Y4SnTe4 in C2/m, holes | HSE06 + SOC | Seebeck coefficient at 900 K (doping 1e+18 per cm³) -54 μV/K | Seebeck coefficient at 900 K (doping 1e+19 per cm³) -51 μV/K | Seebeck coefficient at 900 K (doping 1e+20 per cm³) -16 μV/K | Seebeck coefficient at 900 K (doping 1e+21 per cm³) 44 μV/K